Simulation summary

Crystal  Symmetry  Method  Remark  Theoretical E_gap [eV]
TbBS3  Pna2_1  HSE06  4f levels left out  3.30
Ba4Ni2O7  C2/m  r²SCAN  -  0.08
NaLiSnF6  P312  QSGW  -  11.88
MgGaON  Pca2_1  HSE06  -  3.43